First-principles data

crystal	space group	method	linear thermal expansion coefficient αc at 300 K calculated with a machine learning interatomic potential [ppm/K]
Ni3B	Pnma	a learned potential, quasi-harmonic to first order, on a structure that the potential relaxed and DFT didn't	8.9